monoclinic TlVBr4 (C2/m) | r2SCAN+U+rVV10 | E_above_hull 50 meV atom⁻¹ | mass density 5.38 g/cc | E_form (SOC) -0.944 eV per atom
tetragonal TaOF2 (P4/mmm) | MS0 | electronic density of states near the Fermi level (within about 0.2 eV) 0.430 states/eV per atom | mean Fermi speed 4.661 10⁵ m/s
orthorhombic Mn2Pd3S6 (Pmma) | r2SCAN meta-GGA | bulk modulus B 46 GPa
orthorhombic K2NaFeO3 (Cmce) | r2SCAN meta-GGA | mass density 2.95 g/cc | formation energy ΔEcp relative to the most competing phases 106 meV atom⁻¹ | energy of cohesion 3.84 eV per atom